Calculated properties

r²SCAN predicts that RhScLa2O6 in #14 has a S_vib(50 K) of 15 J/(mol K), a S_vib(100 K) of 55 J/(mol K), a S_vib(200 K) of 141 J/(mol K), a S_vib(298 K) of 214 J/(mol K), a S_vib(600 K) of 368 J/(mol K) and a S_vib(1000 K) of 491 J/(mol K).
r²SCAN predicts that Al4IrRh in #12 has an energy above the hull (EAH) of 63 meV atom⁻¹, an atomization energy per atom of 5.31 eV/atom, an electronic DOS g(E_F) of 0.19 per eV per atom, an unrenormalised electronic heat capacity coefficient of 2.64 mJ/(mol K²), a ρ of 7.98 g/cm3 and a formation energy with SOC of -0.817 eV/atom.
r2SCAN+rVV10 gives CuCsS4 in #19 a heat capacity at constant volume (50 K) of 49.8 J/(mol K), a heat capacity at constant volume (100 K) of 88.2 J/(mol K), a heat capacity at constant volume (200 K) of 123.6 J/(mol K), a heat capacity at constant volume (298 K) of 136.2 J/(mol K), a heat capacity at constant volume (600 K) of 145.8 J/(mol K) and a heat capacity at constant volume (1000 K) of 148.2 J/(mol K).
r²SCAN predicts that In3Mn2Sc4C3 in #15 has an energy above the hull (EAH) of 14 meV atom⁻¹, an atomization energy per atom of 4.87 eV/atom, an electronic DOS g(E_F) of 0.12 per eV per atom, an unrenormalised electronic heat capacity coefficient of 3.5 mJ/(mol K²) and a ρ of 5.60 g/cm3.
PBEsol+DMFT gives the (100) surface plane of W3VN4 in #44 (thickness t = 4.2 Å) a coefficient of the T-linear term in the electronic heat capacity of 9.304 mJ/(mol K²).
PBEsol+DMFT gives Mg2PdY3 in #123 a coefficient of the T-linear term in the electronic heat capacity of 15.498 mJ/(mol K²).
r²SCAN predicts that In2Ag in #225 has a softest optical mode frequency at q = 0 (negative if unstable) of 103.7 cm^-1, an orientation-averaged linear thermal expansion coefficient α_L(300 K) of 21.33 ppm/°C, a Grüneisen γ(300 K) of 2.075, a heat capacity at 300 K under constant pressure of 77.07 J/(mol K) and a S_298.15 of 143.25 J/(mol K).
PBEsol+DMFT predicts that V3Ta2 in #69 has a coefficient of the T-linear term in the electronic heat capacity of 20.415 mJ/(mol K²).
PBEsol+DMFT predicts that PtRhGe in #216 has a coefficient of the T-linear term in the electronic heat capacity of 2.670 mJ/(mol K²).
r²SCAN predicts that ZrRh2Au in P4/mmm has an energy above the hull (EAH) of 0.0 meV atom⁻¹, an atomization energy per atom of 5.72 eV/atom, an electronic DOS g(E_F) of 0.72 per eV per atom, an unrenormalised electronic heat capacity coefficient of 6.76 mJ/(mol K²), a ρ of 12.83 g/cm3 and a formation energy with SOC of -0.741 eV/atom.
r²SCAN predicts that AgMg6Sc3 in #11 has an energy above the hull (EAH) of 33 meV atom⁻¹, an atomization energy per atom of 2.57 eV/atom, an electronic DOS g(E_F) of 0.55 per eV per atom, an unrenormalised electronic heat capacity coefficient of 13.0 mJ/(mol K²) and a ρ of 2.92 g/cm3.
r²SCAN gives AgCuSe2O8 in #2 a S_vib(50 K) of 26 J/(mol K), a S_vib(100 K) of 80 J/(mol K), a S_vib(200 K) of 181 J/(mol K), a S_vib(298 K) of 263 J/(mol K), a S_vib(600 K) of 439 J/(mol K) and a S_vib(1000 K) of 583 J/(mol K).
PBEsol+DMFT gives Cu7Co in #187 (fixed Cu7Ag cell) a coefficient of the T-linear term in the electronic heat capacity of 44.784 mJ/(mol K²).
PBEsol+DMFT gives WMoZrN3 in #44 (fixed ZrMoCrN3 cell) a coefficient of the T-linear term in the electronic heat capacity of 7.644 mJ/(mol K²).
PBEsol+DMFT predicts that MnW2Ti in #216 has a coefficient of the T-linear term in the electronic heat capacity of 5.768 mJ/(mol K²).
r2SCAN+rVV10 predicts that amorphous Si–Ca–O–N (33.4 at.% Si, 4.1 at.% Ca, 45.6 at.% O and 16.9 at.% N) (remark: a learned potential made the glass) has a vibrational entropy S_vib at 300 K of 1.61 k_B per atom and an E_ZPE of 103 meV atom⁻¹.